Calculated properties

Within r2SCAN+rVV10, the lanthanum iridium iodide La4Ir2I3 [P-3m1, #164] is found to have a cell volume V (Z = 1) of 298.0 Å³.